{"compound": "H₈CdC₄N₆S₄", "space_group": "P1̄, #2", "system": "neutral sulfur self-interstitial (Sᵢ), supercell size: 46 atoms, reference: pure elements", "method": "PET-OMat-S+D3(BJ) (machine-learned potential)", "ΔEf [eV]": 1.08}
{"compound": "CaF₆SrV", "space_group": "P3̄1c, #163", "system": "(101̄0) face, terminated by Ca (out of CaVF₂) over 2 F, VF₂ (out of CaVF₂) and 2 F", "method": "r2SCAN+U", "perpendicular relaxation of the outermost calcium atoms away from the slab's central plane [Å]": -0.20}
{"compound": "Ba2Zn7F18", "space_group": "P-1", "method": "DFT (r2SCAN)", "ρ [g/cc]": 5.23, "energy relative to competing phases [meV/atom]": -9, "E_coh per atom [eV atom⁻¹]": 4.09}
{"compound": "glassy Ta₂O₅", "system": "iron dopant on a tantalum site (Fe_{Ta}), ⟨…⟩ over sites", "method": "hybrid DFT (HSE06)", "remark": "this method missed its lab check; a learned potential made the glass", "vertical (Franck–Condon) -3 → -2 transition level above the VBM [eV]": 2.74, "vertical defect level below Ec, charge state -3 to -2 [eV]": 2.15}
{"compound": "BaLaMnO₄", "space_group": "Pnma, #62", "method": "r2SCAN+U", "compression modulus [GPa]": 126}
{"compound": "SrO₂ (strontium peroxide)", "space_group": "C2/c, #15", "system": "at 10 GPa", "method": "HSE06+BSE", "binding energy Eb of the lowest-energy direct exciton [eV]": 1.559, "refractive index at 589 nm including excitonic effects": 1.895}
{"compound": "SrSeO3", "space_group": "P21/m", "method": "DFT (r2SCAN)", "Froehlich coupling parameter of the electron polaron": 5.17, "polaronic binding energy of a conduction electron [meV]": 204, "hole Fröhlich parameter αh": 7.05, "effective LO phonon energy ħω_LO [meV]": 37}
{"compound": "BiCuO₅Ru", "space_group": "C2/c, #15", "method": "DFT (r2SCAN)", "atomic volume [Å^3/atom]": 13.1}
{"compound": "IrSbS", "space_group": "Pca21", "method": "DFT (r2SCAN)", "remark": "signs depend on the cell's orientation", "purely electronic Pockels coefficient r23 [pm/V]": 0.49, "purely electronic Pockels coefficient r42 [pm/V]": 0.48, "purely electronic Pockels coefficient r51 [pm/V]": 0.11, "purely electronic Pockels coefficient r13 [pm/V]": 0.11, "purely electronic Pockels coefficient r33 [pm/V]": 0.01}
{"compound": "cubic RuAl(100) covered by zircon-type ZrSiO₄(110)", "method": "r2SCAN+rVV10", "remark": "this method missed its lab check", "static relative permittivity of the film normal to the interface": 12.4}
{"compound": "Zn2Ge3O8", "space_group": "C2/m", "system": "neutral O vacancy, site 4i at 0.1 0 0.37, O-rich", "method": "DFT (r2SCAN)", "ΔEf [eV]": 4.77}
{"compound": "MnTe (manganese telluride)", "space_group": "F4̄3m, #216", "experiment": "MnTe (NiAs type, P63/mmc): ordered moment 5 μB (for Mn)", "method": "hybrid DFT (HSE06)", "maximum local spin moment [μ_B]": 4.717}
{"compound": "TlCu2AsBr6", "space_group": "R-3", "method": "r2SCAN+rVV10", "valence-band separation Ev1 − Ev2 [eV]": 0.00}
{"compound": "Al₂CaPd₃", "space_group": "P6/mmm, #191", "method": "DFT (r2SCAN)", "volume-normalized absorption cross section of a small nanosphere in water (400–700 nm) [μm²/μm³]": 27, "volume-normalized absorption cross section of a small nanosphere in water (700–1350 nm) [μm²/μm³]": 3.6}
{"compound": "CaLa₂O₆Ti", "space_group": "R3̄, #148", "system": "in the unit cell of La₂PbTiO₆", "method": "hybrid DFT (HSE06)", "computed band gap [eV]": 4.69}
{"compound": "Ir₂Si₃Te₃", "space_group": "R3̄, #148", "method": "r2SCAN+rVV10", "heat of formation [eV atom⁻¹]": -0.43}
{"compound": "MnNa₃S₈Y₃", "space_group": "R3̄m, #166", "method": "DFT (r2SCAN)", "energy above the hull (EAH) [meV/atom]": 67, "E_coh per atom [eV atom⁻¹]": 4.64, "ρ [g/cc]": 3.10}
{"compound": "amorphous InGaZnO4", "system": "Sn on Zn's site, mean over sites, Fermi level at the valence band's top, against grey Sn and hcp Zn", "method": "DFT (r2SCAN)", "remark": "the same calculation in HSE06 failed its lab check; a learned potential made the glass; only 1 of 6 sites gave a value", "formation energy of the +1 charge state [eV]": 0.33}
{"compound": "RbBiBeS3", "space_group": "P21/m", "method": "r2SCAN+rVV10", "DOS effective mass md* of the conduction band [mₑ]": 1.2, "conduction-band effective DOS at 300 K [per cm³]": 3.4e+19, "energy separation between the two lowest conduction bands [eV]": 0.91, "hole effective mass [mₑ]": 1.5, "m*_DOS,h [mₑ]": 4.6, "valence band effective density of states Nv at 300 K [per cm³]": 2.5e+20}
{"compound": "Ag₂GeHgS₄", "space_group": "I4̄2m, #121", "method": "r2SCAN with spin–orbit coupling", "remark": "The undoped crystal's own electrons and holes change the coefficient by 10 μV/K or more up to 10¹⁸ per cm³ at 600 K and up to 10¹⁹ at 900 K, and the second set's often at heavier doping and lower temperature too. Those values, of which some even have their sign reversed, hang on the gap, and on giving electrons and holes the same relaxation time. r2SCAN usually makes a gap too narrow. HSE06 gives these bands a gap of 1.22 eV", "a-axis electrical conductivity per relaxation time σ/τ of the undoped material at 300 K [×10¹⁸ per Ω m s]": 6.4e-05, "a-axis electrical conductivity per relaxation time σ/τ of the undoped material at 600 K [×10¹⁸ per Ω m s]": 0.038, "a-axis electrical conductivity per relaxation time σ/τ of the undoped material at 900 K [×10¹⁸ per Ω m s]": 0.39, "intrinsic c-axis conductivity normalised by the relaxation time τ at 300 K [×10¹⁸ per Ω m s]": 4.8e-05, "intrinsic c-axis conductivity normalised by the relaxation time τ at 600 K [×10¹⁸ per Ω m s]": 0.027, "intrinsic c-axis conductivity normalised by the relaxation time τ at 900 K [×10¹⁸ per Ω m s]": 0.29}
{"compound": "La2MgZr", "space_group": "P4/mmm", "method": "DFT (r2SCAN)", "mean atoms-in-molecules (AIM) basin volume for La [Å3]": 30.6, "mean atoms-in-molecules (AIM) basin volume for Mg [Å3]": 27.3, "mean atoms-in-molecules (AIM) basin volume for Zr [Å3]": 31.3}
{"compound": "monoclinic lithium hexafluorozirconate", "space_group": "P2₁/c, #14", "method": "DFT (r2SCAN)", "electron mass parallel to the b-axis [mₑ]": 7.9, "electron effective mass along a direction 2° from [100] [mₑ]": 8.6}
{"compound": "m-zirconium dioxide", "system": "ruthenium dopant on a zirconium site (Ru_{Zr})", "method": "r2SCAN with HSE06 band edges", "remark": "further charges may be stable", "full width at half maximum of the emission band at 300 K for electron capture at charge 0 [eV]": 0.71}
{"compound": "GaGeMn", "space_group": "P4/nmm, #129", "system": "at T = 300 K", "method": "DFT (r2SCAN)", "heat-carrier mean free path (median) [nm]": 23, "median phonon group velocity (heat-carrying modes) [km/s]": 2.4, "median phonon scattering time for heat-carrying modes [ps]": 9.7}
{"compound": "FrPbSn", "space_group": "P4/nmm, #129", "system": "119Sn Mössbauer spectrum", "method": "DFT (r2SCAN)", "Sn IS vs. CaSnO₃ or SnO₂ [mm/s]": 2.38, "quadrupole splitting (QS) at the Sn site [mm/s]": 0.86, "EFG Vzz (Sn) [×10²¹ V/m²]": -10.4, "asymmetry parameter of the electric field gradient at Sn": 0.00}
{"compound": "bixbyite In2O3", "space_group": "Ia-3", "system": "C on O's site next to W on In's site", "method": "DFT (r2SCAN)", "remark": "C_O–W_In(+7) has rearranged away from the named sites; the host may rearrange around C_O–W_In(+7); C_O–W_In(+7) may not be converged; C_O–W_In(+6) has rearranged away from the named sites; the host may rearrange around C_O–W_In(+6); C_O–W_In(+6) may not be converged; a level of C_O–W_In may be missing", "(+6/+7) defect level above the top of the valence band [eV]": 0.28}
{"compound": "ordered Hf₂.₅Zr₁.₅N", "space_group": "Ibam, #72", "method": "DFT (r2SCAN)", "remark": "the magnetic order is undecided", "maximum local moment m_max [μ_B]": 0.02, "magnetic polarization J [T]": 0.02, "modulus of the electron spin polarization P(EF) [%]": 1}
{"compound": "Ti4NbTe8", "space_group": "C2/m", "method": "r2SCAN+rVV10", "46 component of the elastic stiffness tensor in Voigt notation [GPa]": -7.9}
{"compound": "HfW2O8", "space_group": "P-3m1", "method": "r2SCAN and r2SCAN+rVV10", "static relative permittivity": 9.1}
{"compound": "Br₃ClCs₂Hg", "space_group": "Immm, #71", "method": "hybrid DFT (HSE06)", "computed band gap [eV]": 2.07}
{"compound": "Ca₂FeMgO₆", "space_group": "C2/m, #12", "method": "r2SCAN+U", "EFG Vzz (Ca) [×10²¹ V/m²]": -1.77, "asymmetry parameter of the electric field gradient at Ca": 0.35, "absolute value of the nuclear quadrupole coupling constant of calcium [MHz]": 1.75, "highest nuclear quadrupole resonance frequency of calcium [MHz]": 0.370, "EFG Vzz (Mg) [×10²¹ V/m²]": -0.16, "asymmetry parameter of the electric field gradient at Mg": 0.56}
{"compound": "InPd₂Pr₂", "space_group": "P4/mbm, #127", "system": "(201) face, terminated by Pd over Pr", "method": "DFT (r2SCAN)", "E_surf [J/m2]": 0.97}